r²SCAN+U predicts that MnSrSO6 (space group P312) has a unit cell volume of 105.4 Å³ and a number of formula units Z of 1.

r²SCAN+U predicts that Ce2Rb5Br12 (space group C2/m) has a unit cell volume (Z = 2) of 1469 Å³.

PBE+U gives V4Ni3O6F6 (space group C2) a cell volume V of 504.6 Å³ and a number of formula units Z of 2.

PET-MAD-S 1.6 (machine-learned potential) predicts that ordered Sn0.4Ge0.6Se (space group Immm) has a cell volume V (20 atoms) of 488.6 Å³ and a volume per atom of 24.43 Å³.

LDA predicts that KBrF2 (space group C2/m) has a unit cell volume of 175.3 Å³ and a number of formula units Z of 2.

r²SCAN+U gives high-temperature V3O5 (space group C2/c) a unit cell volume of 327.7 Å³ and a number of formula units Z of 4.

r²SCANh gives Na2Zn2Si2O7 (space group Ama2) a unit cell volume (Z = 4) of 635.4 Å³ and a volume per atom of 12.22 Å³.

PBEsol predicts that Pt2Mn (space group I4_1/amd) has a volume of the unit cell (24 atoms) of 344.3 Å³.

r²SCAN gives TlSe-type InTlTe2 a cell volume V (Z = 4) of 545.4 Å³.

WC gives SnIn2Pd9 (space group P-3m1) a unit cell volume (Z = 1) of 190.5 Å³.

r²SCAN predicts that W6V3Nb2 (space group C2/m) has a cell volume V (22 atoms) of 342.1 Å³.

r²SCAN predicts that FeCo5Al4 (space group P4/mmm) has a cell volume (10 atoms) of 113.6 Å³.

PBE predicts that ZrMoN2 (space group Pnnm) has a cell volume of 89.33 Å³ and a number of atoms in the cell of 8.

WC gives ZnSr2N2 (space group I4/mmm) a unit cell volume (10 atoms) of 185.8 Å³.

r²SCAN+rVV10 predicts that PbCsCl3 (space group P6_3mc) has a cell volume V (10 atoms) of 347.1 Å³.

MACE-MPA-0 (machine-learned potential) predicts that BiAgLaSb (space group P4/nmm) has a conventional cell volume of 223.3 Å³ and a number of atoms in the cell of 8.

PBE predicts that GeSiC2 (space group P3m1) has a unit cell volume of 45.70 Å³ and a number of formula units Z of 1.

PBEsol gives Nb4RuRhAl6 (space group P-3m1) a unit cell volume (12 atoms) of 182.7 Å³ and a volume per atom of 15.22 Å³.

LDA predicts that Zn2Ge (space group Fm-3m) has a unit cell volume of 202.3 Å³ and a number of atoms in the cell of 12.

PBEsol predicts that Sr2Ba2O3 (space group Cmm2) has a volume of the conventional unit cell (Z = 2) of 393.3 Å³.

MS2 predicts that AlZrNi2 (space group Fm-3m) has a volume of the unit cell of 224.3 Å³, a number of formula units Z of 4 and a volume per atom of 14.02 Å³.

PBEsol predicts that Bi3SbGe2O10 (space group P1) has a unit cell volume (Z = 1) of 229.0 Å³ and a volume per atom of 14.31 Å³.

r²SCAN+rVV10 predicts that In6Se3S2 (space group R-3m) has a unit cell volume (hexagonal axes) of 829.6 Å³, a number of formula units Z of 3 and a volume per atom of 25.14 Å³.

r²SCAN+U predicts that PdNiK2F6 (space group Pmn2_1) has a conventional cell volume (40 atoms) of 564.8 Å³.

HSE06 predicts that ordered NaBa1.5Sr1.5CaB3N6 (space group R-3m) has a conventional cell volume (hexagonal axes) of 1311 Å³, a number of atoms in the cell of 84 and a volume per atom of 15.61 Å³.

SevenNet-l3i5 (machine-learned potential) gives FePb2TaO6 (space group Fm-3m) (remark: not the ground state) a unit cell volume (Z = 4) of 526.4 Å³.

PBE gives InAg2Mg (space group Fm-3m) a conventional cell volume of 309.1 Å³ and a number of atoms in the cell of 16.

r²SCAN+U gives Cr2SiO4 (space group Fddd) a conventional cell volume of 615.4 Å³ and a number of formula units Z of 8.

r²SCAN gives InBi2Te3SeCl (space group Cm) a unit cell volume (16 atoms) of 517.1 Å³ and a volume per atom of 32.32 Å³.

r²SCAN+U predicts that La2MgNiO6 (space group R-3) has a unit cell volume (hexagonal axes) of 342.0 Å³ and a number of formula units Z of 3.

HSE06 predicts that Ni2CrMg5O8 (space group P4/mmm) has a cell volume (16 atoms) of 150.0 Å³.

HSE06 predicts that ZrHfGe2O8 (space group P-42m) has a volume of the unit cell of 126.1 Å³, a number of formula units Z of 1 and a volume per atom of 10.51 Å³.